r2SCAN+rVV10 predicts that As2 Se2 Te1 [C2/m] (at 300 K) has a cutoff frequency for 50% of the phonon heat transport in 100 nm grains of 44 cm⁻¹ and a cutoff frequency for 90% of the phonon heat transport in 100 nm grains of 106 cm⁻¹.
DD-RSH-CAM gives hydrogen at an interstitial site (H$_{\mathrm{i}}$) in alpha-NaFeO2-type KBiS$_2$ a charge-state transition level (−/+) referenced to the VBM of 2.18 eV and a charge-state transition level (−/+) under the CBM of 0.18 eV.
r2SCAN+SOC predicts that Mg1 P2 [P2$_1$/c] has a hole-band spin splitting of 0.00 meV, a VB spin-splitting coefficient α of 0.00 eV Å, a SOC-induced conduction-band spin splitting of 0.00 meV and a CB spin-splitting coefficient α of 0.00 eV Å.
r2SCAN gives Fe2IrB [Cmcm] an average interband ε₂ between 800 and 2500 nm of 46.